pyrite-type MnSe2 [Pa-3] by DFT-r2SCAN -> Curie Weiss temperature -543 K; vs expt.: Curie-Weiss temperature = -483 K
CsMnI3 [P63/mmc] by r2SCAN+U+rVV10 -> Curie Weiss temperature -97 K; vs expt.: Curie-Weiss temperature = -165 K (Curie-Weiss fit above 190 K, magnetic susceptibility)
Ba3Mn2TiO9 [P63/mmc] by r2SCAN+U -> Curie Weiss temperature -75 K
Rb3KMn2Cl8 [P-3m1] by r2SCAN+U+rVV10 -> Curie Weiss temperature -3.1 K
MgCoIn2 [Imm2] by DFT-r2SCAN -> Curie Weiss temperature 315 K
MgCr2O2(PO4)2 [P1] by r2SCAN+U -> Curie Weiss temperature 1110 K
Rb3GdAs2S8 [C2/c] by r2SCAN+rVV10 -> Curie Weiss temperature 1.5 K
eskolaite (Cr2O3) by DFT-r2SCAN -> Curie Weiss temperature -181 K, fastest magnon speed 16 km/s; vs expt.: Curie-Weiss temperature = -485 K (Al2O3 type)